## La₆Ge₂PSe₃ [C2/m]
r2SCAN+rVV10 results
d_NN(La–Ge): 3.00 Å
d_NN(La–P): 3.01 Å
d_NN(La–Se): 3.11 Å

## diamond-cubic carbon, V_C-mediated Ge_C diffusion, charge state -2
hybrid DFT (HSE06) results
energy barrier for three-dimensional migration: 8.47 eV
highest TS energy among impurity hops: 8.47 eV

## Ir₂CoS₄ [Fd-3m]
DFT (r2SCAN) results
volumetric mass density: 7.86 g/cm³
energy relative to competing phases: -6 meV atom⁻¹
atomisation energy per atom: 4.89 eV/atom

## C2/m SrBi2O4(100) on I-42d SiO2(100)
r2SCAN+rVV10 results
shortest distance across the interface: 1.59 Å

## Mn₃MoTi₂ [P4/mmm]
DFT (r2SCAN) results
E_form: -0.06 eV/atom

## Ir₇Co [Fm-3m]
HISS results
minimum optical phonon frequency ω_min at the Γ point (imaginary modes negative): 110.1 1/cm

## Ni₄₄Ti₂₇Al₁₉P₁₀ metallic glass
DFT (r2SCAN) results
remark: a learned potential made the glass; some cells are partly ordered; this method failed its lab check
thermal conductivity at 600 K: 8.03 W/m·K

## AlZn₂Au₇ [C2/c]
DFT (r2SCAN) results
average volume of gold atoms by Bader partitioning: 19.7 Å3
average volume of zinc atoms by Bader partitioning: 11.1 Å3
average volume of aluminum atoms by Bader partitioning: 6.1 Å3

## MnTi₃Sb₂P₆O₂₄ [P1]
r2SCAN+U results
E_hull: 75 meV atom⁻¹
volumetric mass density: 3.45 g/cm³
ΔH_f (incl. SOC): -2.509 eV/atom

## Cs4CdZnSn2 [C2/m]
r2SCAN shifted to the HSE06 gap results
index of refraction along b at a wavelength of 589 nm: 2.78
principal refractive index at 589 nm (axis inclined 10° to c): 3.80
principal refractive index at 589 nm (11° from a): 3.56

## Y5Te6 [C2/m]
r2SCAN+rVV10 results
Y 4d orbital occupancy per atom: 2.1
Te 5s orbital occupancy per atom: 1.7
occupied Te 5s band centre relative to E_F: -12.41 eV
Te 5p orbital occupancy per atom: 4.5
occupied Te 5p band centre relative to E_F: -4.04 eV

## Pb2SnS2Te [P-3m1], (10-10) surface, 14.8 Å film
hybrid DFT (HSE06) results
γ_surf: 0.16 J/m^2